formula; space group; case; theory; remark; result
Sr3P14; P21/c; at 600 K; DFT (r2SCAN); -; "cubic anharmonic force as a percentage of the harmonic force at classical thermal displacements 24; percent of heat-carrying phonon scattering due to four-phonon processes 20; coherences' conductivity κC as a percentage of total lattice thermal conductivity 56"
Sc3Mo; Pnma; -; DFT (r2SCAN); -; "partial DOS of Sc 3d states at EF per eV and Sc atom 0.57; partial DOS of Mo 4d states at EF per eV and Mo atom 0.49"
(SiO2)0.82(La2O3)0.06(BaO)0.087(K2O)0.033 glass; -; -; r2SCAN+rVV10; a learned potential made the glass; density ρ 3.18 g cm⁻³
schafarzikite (FeSb2O4); -; -; r2SCAN+U; -; magnetic moment 0.00 μB per atom
Mg6Pd7Al16; Fm-3m; -; DFT (r2SCAN); -; "shear modulus 50.3 GPa; elastic modulus 131 GPa; Poisson's ratio 0.30; density ρ 4.62 g cm⁻³; bulk modulus B 110 GPa; Ranganathan–Ostoja-Starzewski anisotropy index 0.11"
RuPS; P21/c; arsenic-for-sulfur substitution, in the growth that favours it most; r2SCAN with HSE06 band edges; -; "formation energy (charge +1, Fermi level at VBM) 0.49 eV; formation energy (charge -1, Fermi level at VBM) 1.40 eV"
BaPbSe2; P63/mmc; on the lattice of BaCaSe2; DFT (r2SCAN); -; lowest optical phonon frequency at Γ (imaginary shown as negative) 34.49 1/cm
ordered Sr1.5Ca0.5CuO3; Cm; -; DFT (r2SCAN); -; "mh* along b 0.28 m₀; m* of holes at 3° from the a-axis 24 m₀"
NaCl(100)/KBrO3(11-20) junction; -; -; r2SCAN+rVV10 with HSE06 band edges; -; "VBM of the film relative to the substrate -0.281 eV; CBM of the film relative to the substrate 1.62 eV"
PS3F; Pc; -; r2SCAN+rVV10; -; elastic constant C46 -0.6 GPa
Sr5SnTe6; C2/m; -; r2SCAN+rVV10; -; "hole mass mh at 11 degrees from [101] 1.6 m₀; mh* along b 2.6 m₀; hole mass mh at 11 degrees from [10−1] 4.1 m₀"
Zr2TiCu; -; thin film exposing the (110) face, about 11 Å thick, with Mn for the outermost Cu; DFT (PBEsol); -; "mean nearest-neighbour (NN) spacing 2.732 Å; thickness d from the bottommost to the topmost atom 8.768 Å; nearest-neighbour separation between a substitutional atom and the host film 2.592 Å"